| Crystal | Symmetry | Method | Miller's ratio [pm/V] |
|---|---|---|---|
| Pr₄Na₅Si₄O₁₆F | I4̄ | DFT-r2SCAN | 0.037 |